Computed values

With r²SCAN, we obtain for Rh2HfSn (I4/mmm) an intraband plasma frequency of 2.84 eV, a √⟨v_F²⟩ of 4.19 ×10⁵ m/s, a λ × ρ_0 of 28.0 ×10⁻¹⁶ Ω m², a lowest Drude plasma frequency of 2.03 eV, a largest principal plasma frequency of 3.99 eV and a ρλ along the most favorable axis of 16.8 ×10⁻¹⁶ Ω m².
Calculations on Zr5CN4 (Immm) with PET-OMAD-S (machine-learned potential) yield a formation energy of -1.8 eV/atom.